compound	symmetry	theory	remark	result
tetragonal Mn3Ba2As2O2	I4/mmm, #139	DFT-r2SCAN	not the ground state; doubtful: it relaxed to a cell whose proportions differ from the given one's by over 8%	total spin moment 14.29 μB/formula unit
orthorhombic BaSbF5	Pbcm, #57	DFT-r2SCAN	-	net magnetisation per formula unit 0.00 Bohr magnetons
orthorhombic VLa2Te4	Pbam, #55	r2SCAN+rVV10	-	total magnetic moment per formula unit 0.00 μB
trigonal AlMgLiO3	P3112, #151	DFT-r2SCAN	-	M_tot 0.00 μB per formula unit
orthorhombic CoAg4	Ibam, #72	r2SCAN-L	another spin order may be lower	net magnetic moment 1.67 μB per formula unit
cubic ZnMo3Ti4	Im-3m, #229	DFT-PBE	-	M_tot 0.00 μB per formula unit
L21 Co2FeGe	-	PBEsol+SOC	-	total spin moment per formula unit 5.39 μB
monoclinic Fe12Zr2Si5	C2, #5	DFT-r2SCAN	-	magnetic moment 25.86 μB/formula unit
orthorhombic Ir2GdB2	Fddd, #70	DFT-r2SCAN	-	net moment per formula unit 7.34 μB
Sc2CS	R-3m	DFT-HSE06	-	magnetic moment 0.00 μB/formula unit
monoclinic MnNa2Cl6	P21/c, #14	r2SCAN+U	-	total magnetic moment 3.00 μB/formula unit
tetragonal VNbO5	P4, #75	DFT-r2SCAN	-	magnetic moment 0.00 μB per formula unit
LaGaAlN3	Cc	DFT-r2SCAN	-	magnetic moment per formula unit 0.00 μB
rhombohedral CeB2C	R-3m, #166	DFT-r2SCAN	-	magnetic moment 0.00 μB per formula unit
cubic Co2Cr3Si	Fd-3m, #227	DFT-PBE	another spin order may be lower	total spin moment per formula unit 3.83 μB
hexagonal Cr2InMn3O9	P63cm, #185	DFT-r2SCAN	-	net moment per formula unit 10.00 μB
orthorhombic CuAuNiCoN	Pmmm, #47	DFT-r2SCAN	another spin order may be lower	net magnetic moment 1.88 μB/formula unit
Mn3GaC2	P63/mmc	DFT-r2SCAN	-	magnetic moment 0.00 μB/formula unit
monoclinic FeK2H5	Cm, #8	DFT-r2SCAN	-	total magnetic moment per formula unit 0.00 μB
monoclinic V2FeSe4	Cm, #8	DFT-r2SCAN	-	magnetic moment per formula unit 0.00 μB
CoPtNi2	P2/m	DFT-PBE	another spin order may be lower	net magnetic moment 3.37 μB per formula unit
monoclinic RuInCa2O6	C2/m, #12	DFT-r2SCAN	-	net moment 0.00 μB/formula unit
CaSnGeO5	C2/c	DFT-r2SCAN	-	total spin moment per formula unit 0.00 μB
tetragonal IrLaGe	I41md, #109	DFT-r2SCAN	-	net magnetic moment 0.00 μB/formula unit